DFT results

With DFT-r2SCAN, we obtain for NdPdSn (Pnma) a worst-axis resistivity scaling figure of merit ρ0 × λ of 26.0 ×10⁻¹⁶ Ω m². Calculations on Ti2Pt2InAl (P-6m2) with DFT-r2SCAN yield a worst-axis resistivity scaling figure of merit ρ0 × λ of 23.0 ×10⁻¹⁶ Ω m². Calculations on CaLa2Al (P4/mmm) with DFT-r2SCAN yield a worst-axis resistivity scaling figure of merit ρ0 × λ of 41.6 ×10⁻¹⁶ Ω m². Calculations on Ti3Ir2CuGa2Al (Amm2) with DFT-r2SCAN yield a worst-axis resistivity scaling figure of merit ρ0 × λ of 113 ×10⁻¹⁶ Ω m². With DFT-r2SCAN, we obtain for TiRh5Zn4 (P4/mmm) a worst-axis resistivity scaling figure of merit ρ0 × λ of 16.3 ×10⁻¹⁶ Ω m². Calculations on K2Ni12As7 (P-6) with DFT-r2SCAN yield a worst-axis resistivity scaling figure of merit ρ0 × λ of 41.6 ×10⁻¹⁶ Ω m². Calculations on Y4Ga2Si5 (P2/m) with DFT-r2SCAN yield a worst-axis resistivity scaling figure of merit ρ0 × λ of 29.6 ×10⁻¹⁶ Ω m². Calculations on Co2Zn (C2/m) with DFT-r2SCAN yield a worst-axis resistivity scaling figure of merit ρ0 × λ of 13.7 ×10⁻¹⁶ Ω m² and a degree of spin polarization of the current of 82 %. With DFT-r2SCAN, we obtain for In2Ga2Sn (P4/mbm) a worst-axis resistivity scaling figure of merit ρ0 × λ of 12.1 ×10⁻¹⁶ Ω m². Calculations on ScSb2 (Pnma) with DFT-r2SCAN yield a worst-axis resistivity scaling figure of merit ρ0 × λ of 43.8 ×10⁻¹⁶ Ω m². Calculations on Y3CuAu2Cd2In (Amm2) with DFT-r2SCAN yield a worst-axis resistivity scaling figure of merit ρ0 × λ of 28.8 ×10⁻¹⁶ Ω m². Calculations on Ti2CoGa2 (I41/amd) with DFT-r2SCAN yield a worst-axis resistivity scaling figure of merit ρ0 × λ of 40.5 ×10⁻¹⁶ Ω m² and a degree of spin polarization of the current of 20 %. Calculations on Y2AgZn16 (R3m) with DFT-r2SCAN yield a worst-axis resistivity scaling figure of merit ρ0 × λ of 22.6 ×10⁻¹⁶ Ω m². With DFT-r2SCAN, we obtain for Zr2WRu5B2 (P4/mbm) a worst-axis resistivity scaling figure of merit ρ0 × λ of 46.2 ×10⁻¹⁶ Ω m². Calculations on La2MgPt3Ga4 (P-4m2) with DFT-r2SCAN yield a worst-axis resistivity scaling figure of merit ρ0 × λ of 40.7 ×10⁻¹⁶ Ω m². With DFT-r2SCAN, we obtain for Fe12GaSi3 (R-3m) a worst-axis resistivity scaling figure of merit ρ0 × λ of 11.1 ×10⁻¹⁶ Ω m² and a degree of spin polarization of the current of 73 %. Calculations on Ca3ZnAl3Si2 (P-62m) with DFT-r2SCAN yield a worst-axis resistivity scaling figure of merit ρ0 × λ of 26.6 ×10⁻¹⁶ Ω m². Calculations on Mg2PtAg (P4/mmm) with DFT-r2SCAN yield a worst-axis resistivity scaling figure of merit ρ0 × λ of 9.71 ×10⁻¹⁶ Ω m². Calculations on Sc2MgPd2 (Immm) with DFT-r2SCAN yield a worst-axis resistivity scaling figure of merit ρ0 × λ of 22.1 ×10⁻¹⁶ Ω m². With DFT-r2SCAN, we obtain for Y4Nb2Al3C3 (C2/c) a worst-axis resistivity scaling figure of merit ρ0 × λ of 79.9 ×10⁻¹⁶ Ω m². Calculations on Cu5Sb (Cmmm) with DFT-r2SCAN yield a worst-axis resistivity scaling figure of merit ρ0 × λ of 10.1 ×10⁻¹⁶ Ω m². Calculations on ScPt7P2 (I4/mmm) with DFT-r2SCAN yield a worst-axis resistivity scaling figure of merit ρ0 × λ of 20.0 ×10⁻¹⁶ Ω m². Calculations on ScRh8 (I4/mmm) with DFT-r2SCAN yield a worst-axis resistivity scaling figure of merit ρ0 × λ of 10.5 ×10⁻¹⁶ Ω m² and a degree of spin polarization of the current of 8 %. With DFT-r2SCAN, we obtain for Sc2Pt12Ge7 (P-6) a worst-axis resistivity scaling figure of merit ρ0 × λ of 34.1 ×10⁻¹⁶ Ω m².